Computed values

Q: What does r2SCAN give for hexagonal francium scandium sulfide (FrScS2) [P63/mmc] (cell parameters taken from FrScSe2)?
A: The lowest optical phonon at the zone centre (negative if imaginary) is 28.04 cm⁻¹, the mean electronic relative permittivity is 5.222, the long-wavelength refractive index (mean over directions) is 2.285 and the birefringence (extraordinary less ordinary index) is -0.178.

Q: What does MACE-MPA-0 (machine-learned potential) give for K4Se3S [P3m1]?
A: The lowest optical phonon at the zone centre (negative if imaginary) is 39.56 cm⁻¹.

Q: What does MACE-MPA-0 (machine-learned potential) give for CaIn3 [Pm-3m]?
A: The lowest optical phonon at the zone centre (negative if imaginary) is 65.34 cm⁻¹.

Task: estimate the HSE06 result for NiSi2 [Fm-3m] (+0.75% biaxial strain in the (110) plane).
Answer: lowest optical phonon at the zone centre (negative if imaginary) 299.6 cm⁻¹